First-principles data

r2SCAN run on Ba2HgMoO6 (space group Fm-3m) finished: unit cell volume (40 atoms) = 604.9 Å³
PBE run on InGaO3 (space group Cm) finished: unit cell volume (20 atoms) = 250.7 Å³